DFT results

At the r²SCAN level, SrPdH6 in R-3m shows a lowest optical-branch frequency at the BZ center (negative for an imaginary mode) of 88.82 cm⁻¹, an average high-frequency dielectric constant of 4.812, an orientationally averaged refractive index in the long-wavelength limit of 2.194 and a birefringence n∥ − n⊥ relative to the optic axis of 0.048.

According to PET-OMAD-S (machine-learned potential), Cu7Si in Fm-3m (-1% strain applied along the [110] axis) has a lowest optical-branch frequency at the BZ center (negative for an imaginary mode) of 86.17 cm⁻¹.

At the GGA-PBEsol level, TiNbIn in I4mm shows a lowest optical-branch frequency at the BZ center (negative for an imaginary mode) of 167.7 cm⁻¹.

At the MACE-MPA-0 (machine-learned potential) level, Sr2Ca2Ru4SiGe3 in I4mm ((001)-plane biaxial strain: +2.4%, cell clamped out of plane) shows a lowest optical-branch frequency at the BZ center (negative for an imaginary mode) of 83.55 cm⁻¹.

At the GGA-PBEsol level, SrZn2TeO6 in R-3 shows a lowest optical-branch frequency at the BZ center (negative for an imaginary mode) of 101.8 cm⁻¹, an average high-frequency dielectric constant of 3.613, an orientationally averaged refractive index in the long-wavelength limit of 1.901 and a birefringence n∥ − n⊥ relative to the optic axis of -0.202.

According to r²SCAN, BaLaZn3In in P3m1 has a lowest optical-branch frequency at the BZ center (negative for an imaginary mode) of 44.00 cm⁻¹.

At the PET-MAD-S 1.6 (machine-learned potential) level, InGa3As2Sb2 in R3m shows a lowest optical-branch frequency at the BZ center (negative for an imaginary mode) of 39.36 cm⁻¹.

At the PET-MAD-S 1.6 (machine-learned potential) level, V2MoAu in P4/mmm shows a lowest optical-branch frequency at the BZ center (negative for an imaginary mode) of 114.6 cm⁻¹.